Within r2SCAN+U shifted to the HSE06 gap, ilmenite-type MnVO3 (P-1) is found to have a calculated onset above band gap of 0.04 eV, an onset of direct absorption at 10 per μm of 2.89 eV, a direct absorption at 589 nm of 0.00 per μm and an efficiency of an ideal solar cell 0.5 μm thick by direct absorption of 8.4 %.
Fluorine at the oxygen position in Al3NO3 glass (mean over sites) was studied in HSE06 (remark: this method missed its lab check in oxides; a learned potential made the glass; only 3 of 6 sites gave a value), where its vertical level above valence band (charge 0 to +1) equals 1.85 eV and its vertical level below conduction band (charge 0 to +1) equals 2.74 eV.
Au(001) on Bi2O3(010) (bismite structure) was studied in r2SCAN+rVV10 (remark: this method failed a lab check: a work of adhesion's change between two substrates), where its work of separation equals 0.68 J/m², its work of adhesion (at most twice the metal's surface energy) equals 0.68 J/m² and its contact angle equals 121 degrees.
Within r2SCAN, Mg2SiO4 (I-42d) is found to have a largest longitudinal e of 0.89 C/m², a largest longitudinal d of 9.6 pC/N, a largest shear d of 29.4 pC/N, a size of hydrostatic d of 0.0 pC/N, a largest longitudinal g of 99.2 mV m/N and a largest thickness coupling k2 of 7.4 %.